compound; space group; method; unscreened intraband plasma energy [eV]; minimum unscreened plasma energy over polarizations [eV]; first (lowest) plasmon energy [eV]; fraction of incident sunlight absorbed by an opaque specimen [%]; daylight transmittance of a 10 nm film [%]; spectral width of the hyperbolic regime [eV]
TlMo6Se8; R-3; r²SCAN; 1.31; 1.24; 20.59; 63; 33; 0.00